Calculated properties

bismuth gallium oxide BiGaO<sub>3</sub> (Pmc2<sub>1</sub>, No. 26)
functional: DFT-r2SCAN
E<sub>f</sub>: -1.66 eV/atom

lithium copper vanadium oxide LiCu<sub>2</sub>VO<sub>4</sub> (I-42m, No. 121)
functional: DFT-HSE06
calculated direct band gap: 2.19 eV

La-Ru-Al compound La<sub>2</sub>RuAl (Fm-3m, No. 225)
functional: DFT-PBEsol
D<sub>calc</sub>: 7.09 g/cm³
DOS(E<sub>F</sub>): 0.55 per eV per atom

fluorite-type FeSi<sub>2</sub>
functional: DFT-PBE
D<sub>calc</sub>: 4.76 g/cm³
decomposition energy ΔE<sub>d</sub> (compound minus competing phases): 187 meV atom⁻¹
cohesive energy: 4.93 eV/atom
DOS(E<sub>F</sub>): 0.88 per eV per atom
expt.: FeSi2 (β, Cmce): density 4.93 g/cm³ (300 K)

NaLa<sub>8</sub>H<sub>8</sub>S<sub>6</sub> (R3m, No. 160)
functional: DFT-r2SCAN
D<sub>calc</sub>: 4.92 g/cm³
decomposition energy ΔE<sub>d</sub> (compound minus competing phases): 15 meV atom⁻¹
cohesive energy: 4.56 eV/atom
DOS(E<sub>F</sub>): 0.10 per eV per atom

lead tin oxide PbSn<sub>3</sub>O<sub>4</sub> (Pmm2, No. 25), free-standing 2D crystal, 2-layer
functional: MACE-MPA-0+D3(BJ) (machine-learned potential)
cleavage energy E<sub>cl</sub>: 0.64 J/m2

Na2ZnBr4 (Pmn21)
functional: DFT-PBEsol
D<sub>calc</sub>: 3.42 g/cm³

cerium copper germanide CeCuGe (P6<sub>3</sub>/mmc, No. 194)
functional: DFT-r2SCAN
D<sub>calc</sub>: 7.22 g/cm³
decomposition energy ΔE<sub>d</sub> (compound minus competing phases): -66 meV atom⁻¹
cohesive energy: 4.61 eV/atom
DOS(E<sub>F</sub>): 0.29 per eV per atom

RbBiFe2O5 (Pbcn)
functional: r2SCAN+rVV10
maximum local moment m<sub>max</sub>: 3.48 Bohr magnetons
net magnetization: 0.00 T
energy change from FM to the most stable non-FM ordering: -405 meV per magnetic atom

GaSbTe3 (R3m), sheet, 3 layers
functional: PBE+D3(BJ)
cleavage energy E<sub>cl</sub>: 0.53 J/m2

CsVCl2F (Cmcm)
functional: r2SCAN+rVV10
E<sub>f</sub>: -2.40 eV/atom

BiB2AsO6 (P21)
functional: DFT-HSE06
electronic dielectric constant: 2.16
lowest optical phonon frequency ω<sub>opt</sub>(Γ): 38 cm⁻¹
highest zone-centre vibrational frequency including the LO shift: 1417 cm⁻¹

YCuSeS (P3m1, No. 156)
functional: DFT-r2SCAN
hole density-of-states effective mass: 1.183 mₑ
splitting between the top two valence bands at the VBM: 0.00 eV

Pd-Au compound PdAu<sub>2</sub> (Cmcm, No. 63)
functional: DFT-r2SCAN
E<sub>f</sub>: -0.10 eV/atom

InGaAlN3 (P3m1)
functional: DFT-PBEsol
cell length a: 3.259 Å
c: 8.062 Å
D<sub>calc</sub>: 5.678 g/cm³
average nearest-neighbor distance: 1.942 Å
distance from indium to the closest atom in its first coordination shell: 2.080 Å
largest In–ligand distance in the first coordination shell: 2.173 Å

sodium oxide NaO<sub>3</sub> (Imm2, No. 44)
functional: r2SCAN+rVV10
maximum local moment m<sub>max</sub>: 0.30 Bohr magnetons
net magnetization: 0.00 T
energy change from FM to the most stable non-FM ordering: -6 meV per magnetic atom

(11-20)-oriented ordered Sc<sub>0.5</sub>In<sub>0.5</sub>N surface (R-3m, No. 166), slab thickness = 11.5 Å
functional: DFT-r2SCAN
specific surface energy: 2.30 J/m2

potassium actinium molybdenum oxide KAcMo<sub>2</sub>O<sub>8</sub> (I-4, No. 82)
functional: DFT-r2SCAN
stabilization energy due to electron self-trapping: 0.81 eV
self-trapped electron level depth: 1.88 eV
E<sub>CBM</sub> − E<sub>level</sub> for an electron self-trapped on molybdenum: 1.88 eV

Nb3TeI7 (P3m1)
functional: r2SCAN+rVV10
D<sub>calc</sub>: 6.07 g/cm³
decomposition energy ΔE<sub>d</sub> (compound minus competing phases): -39 meV atom⁻¹
cohesive energy: 3.67 eV/atom

Rb-Au-Sn compound Rb<sub>3</sub>AuSn<sub>4</sub> (Pmmn, No. 59)
functional: r2SCAN+rVV10
V/N: 38.3 Å^3/atom

strontium yttrium nickel phosphide SrYNi<sub>2</sub>P<sub>2</sub> (P6<sub>3</sub>/mmc, No. 194)
functional: phonons alone in r2SCAN, at 300 K
mean free path of conduction electrons at 300 K with the r2SCAN meta-GGA: 10.6 nm

CuMnWTe4 (P-42c)
functional: DFT-r2SCAN
D<sub>calc</sub>: 6.30 g/cm³
decomposition energy ΔE<sub>d</sub> (compound minus competing phases): 117 meV atom⁻¹
cohesive energy: 3.58 eV/atom

Cs-Na-Ca-Bi compound CsNaCa<sub>2</sub>Bi<sub>2</sub> (P-3m1, No. 164)
functional: DFT-r2SCAN
E<sub>f</sub>: -0.83 eV/atom

C14 Laves phase TiCr<sub>2</sub>
functional: PBEsol+DMFT at 600 K
magnetic-ion character at the poorer band edge in DMFT, set to 0 if gapless or if a wide band determines the gap: 0.0 %

calcium lutetium nickel arsenide CaLuNi<sub>2</sub>As<sub>2</sub> (P6<sub>3</sub>/mmc, No. 194)
functional: DFT-r2SCAN
volume-normalized absorption cross-section of a small spherical particle in water, averaged over λ = 700–1350 nm: 10.2 μm² per μm³
volume-normalized absorption cross-section of a small spherical particle in water, averaged over λ = 400–700 nm: 23.1 μm² per μm³

Cd4SeTe3 (R3m), Sb substituting for Se, 1 in 4
functional: DFT-PBEsol
calculated largest energy gap near the Fermi level: 0.372 eV
calculated ε(lowest unoccupied) − ε(highest occupied): 0.000 eV

In(NO<sub>2</sub>)Cl<sub>2</sub> (Imm2, No. 44)
functional: rev-vdW-DF2
V/N: 19.9 Å^3/atom

Hf2BN (R-3m)
functional: PET-OMAD
isochoric thermal pressure coefficient γ<sub>V</sub> (ML potential, 300 K): 3.87 MPa/K

Ca<sub>2</sub>PI (R-3m, No. 166)
functional: DFT-PBEsol
softest optical mode frequency at q = 0 (negative if unstable): 70.59 cm⁻¹
mean phonon thermal conductivity κ<sub>ph</sub> at a temperature of 300 K: 2.500 W m⁻¹ K⁻¹
in-plane (⊥ c) lattice thermal conductivity at 300 K: 2.906 W m⁻¹ K⁻¹
c-axis κ<sub>lat</sub> at 300 K: 1.689 W m⁻¹ K⁻¹
orientation-averaged phonon thermal conductivity at 300 K for isotopically pure material: 2.510 W m⁻¹ K⁻¹

thallium actinium silver telluride Tl<sub>2</sub>AcAgTe<sub>3</sub> (R3m, No. 160)
functional: r2SCAN+rVV10
lowest optical phonon frequency ω<sub>opt</sub>(Γ): 31 cm⁻¹
highest vibrational frequency: 155 cm⁻¹

TaIrB4 (Pmma)
functional: DFT-r2SCAN
V/N: 9.6 Å^3/atom

Sc-Ru compound Sc<sub>2</sub>Ru (I4/mmm, No. 139)
functional: DFT-PBE
D<sub>calc</sub>: 5.29 g/cm³
cohesive energy: 5.47 eV/atom
DOS(E<sub>F</sub>): 0.22 per eV per atom